Simulation summary

With r2SCAN, we obtain for monoclinic Nb$_6$Cr (C2/m) a lattice parameter a of 10.24 Å, a b-axis lattice constant of 3.236 Å, a lattice parameter c of 7.323 Å, a mass per unit volume of 8.455 g/cm³, a mean NN distance of 2.729 Å and a conventional unit cell angle β of 99.30 degrees.

Calculations on orthorhombic La$_3$MoC$_3$ (Cmcm) with r2SCAN yield an intensity reflection coefficient at 450 nm of 42 %, an intensity reflection coefficient at 550 nm of 44 %, an intensity reflection coefficient at 633 nm of 42 % and an intensity reflection coefficient at 650 nm of 42 %.

Calculations on Sm on Zr's site in monoclinic ZrO2 (P21/c) (in the growth that favours it most) with r2SCAN with HSE06 band edges yield a formation energy for E$_F$ in the middle of the band gap of 0.40 eV.

Calculations on tetragonal LaCrGa$_5$ (P4/mmm) with r2SCAN yield a La-site V$_{zz}$ of -4.85 ×10²¹ V/m², a La quadrupolar asymmetry parameter η$_Q$ of 0.00, a La quadrupolar coupling magnitude of 24.2 MHz, a maximum lanthanum nuclear quadrupole resonance (NQR) frequency of 5.18 MHz, a Cr-site V$_{zz}$ of -1.01 ×10²¹ V/m² and a Cr quadrupolar asymmetry parameter η$_Q$ of 0.00.

Calculations on HfCu2Zn2 (Pmmn) with r2SCAN yield a N_5d(E$_F$) of Hf in states/(eV·Hf atom) of 1.00, a N_3d(E$_F$) of Cu in states/(eV·Cu atom) of 0.11 and a N_3d(E$_F$) of Zn in states/(eV·Zn atom) of 0.011.

Calculations on MnAuBr6 (C2/m) with r2SCAN+U+rVV10 yield an energy above the convex hull of 68 meV/atom, a mass per unit volume of 5.06 g/cm³ and a spin-orbit-corrected formation energy per atom of -0.491 eV per atom.

With r2SCAN, we obtain for orthorhombic HoAlO$_3$ (Pnma) an energy offset between the first and second valence bands of 0.00 eV.

With r2SCAN, we obtain for BaMgSn (Pnma) a √⟨u_a²⟩ of Sn at 298 K of 0.105 Å, a b-axis RMS displacement of Sn at 298 K of 0.097 Å and an rms displacement of Sn along c at 298 K of 0.112 Å.